| crystal | symmetry | method | V_avg (vs. Li, lower cutoff 1.5 V) [V] | specific capacity Q for Li at potentials ≥ 1.5 V [mAh/g] | ΔV/V (Li half-cell, discharged to 1.5 V) [%] |
|---|---|---|---|---|---|
| AgF5Mg | C2/c | r2SCAN | 4.79 | 354 | 4 |